| formula | space group | functional | Drude plasma frequency [eV] |
|---|---|---|---|
| BaPdGe2 | Cmcm | r2SCAN, from the optical spectrum | 4.37 |
| Ho5Al4 | No. 193 | r2SCAN, from the optical spectrum | 1.90 |